DFT results

Task: estimate the r²SCAN result for W2GdKO8 in C2/c, monoclinic (temp. 300 K).
Answer: 50% thermal conductivity accumulation frequency at 100 nm grain size 60 cm^-1 and 90% thermal conductivity accumulation frequency at 100 nm grain size 358 cm^-1

Task: estimate the r2SCAN+rVV10 result for CdSr2As2 in Cmc2_1, orthorhombic (temp. 600 K).
Answer: 50% thermal conductivity accumulation frequency at 100 nm grain size 41 cm^-1 and 90% thermal conductivity accumulation frequency at 100 nm grain size 119 cm^-1

Task: estimate the r²SCAN result for wadsleyite (Mg2SiO4) in Imma, orthorhombic (temp. 600 K).
Answer: 50% thermal conductivity accumulation frequency at 100 nm grain size 144 cm^-1 and 90% thermal conductivity accumulation frequency at 100 nm grain size 343 cm^-1

Task: estimate the r2SCAN+rVV10 result for Cs2BaThS4 in P2/m (at 300 K).
Answer: 50% thermal conductivity accumulation frequency at 100 nm grain size 54 cm^-1 and 90% thermal conductivity accumulation frequency at 100 nm grain size 158 cm^-1

Task: estimate the r²SCAN result for Ba3BO3P in P6_3/mmc, hexagonal (temp. 300 K).
Answer: 50% thermal conductivity accumulation frequency at 100 nm grain size 48 cm^-1 and 90% thermal conductivity accumulation frequency at 100 nm grain size 233 cm^-1

Task: estimate the r²SCAN result for Mg4CuO5 in C2/m, monoclinic (temp. 300 K).
Answer: 50% thermal conductivity accumulation frequency at 100 nm grain size 172 cm^-1 and 90% thermal conductivity accumulation frequency at 100 nm grain size 400 cm^-1

Q: What does r2SCAN+rVV10 give for BaGa2Te4 in P4/nbm (at 600 K)?
A: The 50% thermal conductivity accumulation frequency at 100 nm grain size is 32 cm^-1 and the 90% thermal conductivity accumulation frequency at 100 nm grain size is 97 cm^-1.

Q: What does r²SCAN give for CaIn2P2 in P63/mmc (at 300 K)?
A: The 50% thermal conductivity accumulation frequency at 100 nm grain size is 67 cm^-1 and the 90% thermal conductivity accumulation frequency at 100 nm grain size is 178 cm^-1.

Task: estimate the r2SCAN+rVV10 result for OsCuCl6 in C2/m, monoclinic (temp. 300 K).
Answer: 50% thermal conductivity accumulation frequency at 100 nm grain size 49 cm^-1 and 90% thermal conductivity accumulation frequency at 100 nm grain size 143 cm^-1

Q: What does r2SCAN+rVV10 give for NbOI2 in C2 (at 300 K)?
A: The 50% thermal conductivity accumulation frequency at 100 nm grain size is 72 cm^-1 and the 90% thermal conductivity accumulation frequency at 100 nm grain size is 287 cm^-1.

Q: What does r2SCAN+rVV10 give for TaAg3Te2Se2 in Cmm2, orthorhombic (temp. 300 K)?
A: The 50% thermal conductivity accumulation frequency at 100 nm grain size is 23 cm^-1 and the 90% thermal conductivity accumulation frequency at 100 nm grain size is 47 cm^-1.

Q: What does r²SCAN give for pyrochlore Pt2Nd2O7 (temp. 600 K)?
A: The 50% thermal conductivity accumulation frequency at 100 nm grain size is 74 cm^-1 and the 90% thermal conductivity accumulation frequency at 100 nm grain size is 245 cm^-1.

Task: estimate the r2SCAN+rVV10 result for PtNb2Se2S4 in C2/m, monoclinic (temp. 300 K).
Answer: 50% thermal conductivity accumulation frequency at 100 nm grain size 84 cm^-1 and 90% thermal conductivity accumulation frequency at 100 nm grain size 201 cm^-1

Q: What does r²SCAN give for MgZrB2O6 in R-3, rhombohedral (temp. 600 K)?
A: The 50% thermal conductivity accumulation frequency at 100 nm grain size is 116 cm^-1 and the 90% thermal conductivity accumulation frequency at 100 nm grain size is 363 cm^-1.

Q: What does r2SCAN+rVV10 give for InNaK2As2 in Ibam, orthorhombic (temp. 300 K)?
A: The 50% thermal conductivity accumulation frequency at 100 nm grain size is 45 cm^-1 and the 90% thermal conductivity accumulation frequency at 100 nm grain size is 123 cm^-1.

Q: What does r²SCAN give for CrSiAsO in Pmc21 (at 600 K)?
A: The 50% thermal conductivity accumulation frequency at 100 nm grain size is 68 cm^-1 and the 90% thermal conductivity accumulation frequency at 100 nm grain size is 199 cm^-1.

Task: estimate the r²SCAN result for NaBrO3 in P2_13, cubic (temp. 300 K).
Answer: 50% thermal conductivity accumulation frequency at 100 nm grain size 47 cm^-1 and 90% thermal conductivity accumulation frequency at 100 nm grain size 94 cm^-1

Task: estimate the r²SCAN result for Zn2GeSiN4 in I-4, tetragonal (temp. 600 K).
Answer: 50% thermal conductivity accumulation frequency at 100 nm grain size 105 cm^-1 and 90% thermal conductivity accumulation frequency at 100 nm grain size 178 cm^-1

Q: What does r2SCAN+rVV10 give for 3R-ZrCl2 in R3m (at 600 K)?
A: The 50% thermal conductivity accumulation frequency at 100 nm grain size is 101 cm^-1 and the 90% thermal conductivity accumulation frequency at 100 nm grain size is 154 cm^-1.

Q: What does r2SCAN+U give for TaNiBiO6 in P4_2nm, tetragonal (temp. 300 K)?
A: The 50% thermal conductivity accumulation frequency at 100 nm grain size is 77 cm^-1 and the 90% thermal conductivity accumulation frequency at 100 nm grain size is 246 cm^-1.

Task: estimate the r2SCAN+rVV10 result for In2GeSe in I-42d, tetragonal (temp. 600 K).
Answer: 50% thermal conductivity accumulation frequency at 100 nm grain size 39 cm^-1 and 90% thermal conductivity accumulation frequency at 100 nm grain size 92 cm^-1

Q: What does r²SCAN give for Rb2BiMoO8P in Ibca, orthorhombic (temp. 300 K)?
A: The 50% thermal conductivity accumulation frequency at 100 nm grain size is 73 cm^-1.

Q: What does r²SCAN give for Cd2GeP4 in Pnma, orthorhombic (temp. 600 K)?
A: The 50% thermal conductivity accumulation frequency at 100 nm grain size is 45 cm^-1 and the 90% thermal conductivity accumulation frequency at 100 nm grain size is 148 cm^-1.

Task: estimate the r2SCAN+rVV10 result for α-SnS in Pnma, orthorhombic (temp. 300 K).
Answer: 50% thermal conductivity accumulation frequency at 100 nm grain size 58 cm^-1 and 90% thermal conductivity accumulation frequency at 100 nm grain size 186 cm^-1

Task: estimate the r²SCAN result for ZnAlON in Pca21 (at 600 K).
Answer: 50% thermal conductivity accumulation frequency at 100 nm grain size 156 cm^-1 and 90% thermal conductivity accumulation frequency at 100 nm grain size 350 cm^-1

Q: What does r2SCAN+U give for CaCrTiP3O12 in R3c, rhombohedral (temp. 300 K)?
A: The 50% thermal conductivity accumulation frequency at 100 nm grain size is 108 cm^-1 and the 90% thermal conductivity accumulation frequency at 100 nm grain size is 309 cm^-1.

Q: What does r2SCAN+U give for MnSiB2O6 in R-3, rhombohedral (temp. 300 K)?
A: The 50% thermal conductivity accumulation frequency at 100 nm grain size is 149 cm^-1 and the 90% thermal conductivity accumulation frequency at 100 nm grain size is 419 cm^-1.

Task: estimate the r²SCAN result for WBa2N3 in P-1, triclinic (temp. 300 K).
Answer: 50% thermal conductivity accumulation frequency at 100 nm grain size 52 cm^-1 and 90% thermal conductivity accumulation frequency at 100 nm grain size 138 cm^-1

Q: What does r²SCAN give for ilmenite CdTiO3 in R-3 (at 300 K)?
A: The 50% thermal conductivity accumulation frequency at 100 nm grain size is 73 cm^-1 and the 90% thermal conductivity accumulation frequency at 100 nm grain size is 271 cm^-1.

Task: estimate the r²SCAN result for RuNiSe4 in P2_1/c, monoclinic (temp. 600 K).
Answer: 50% thermal conductivity accumulation frequency at 100 nm grain size 91 cm^-1 and 90% thermal conductivity accumulation frequency at 100 nm grain size 154 cm^-1

Q: What does r²SCAN give for PtCu2Y2SrBa2O10 in C2/m, monoclinic (temp. 300 K)?
A: The 50% thermal conductivity accumulation frequency at 100 nm grain size is 76 cm^-1 and the 90% thermal conductivity accumulation frequency at 100 nm grain size is 305 cm^-1.

Q: What does r²SCAN give for Cu3CaO4 in Pm-3n, cubic (temp. 300 K)?
A: The 50% thermal conductivity accumulation frequency at 100 nm grain size is 117 cm^-1 and the 90% thermal conductivity accumulation frequency at 100 nm grain size is 290 cm^-1.